[r2SCAN shifted to the HSE06 gap] YCuS2 [Pnma]: n∞ = 2.57, high-frequency dielectric constant = 6.60, refractive index at a wavelength of 589 nm = 2.78, long-wavelength Δn = 0.122, optical anisotropy Δn (589 nm) = 0.187, direct-transition absorption onset at α = 1 × 10⁴ cm⁻¹ = 2.95 eV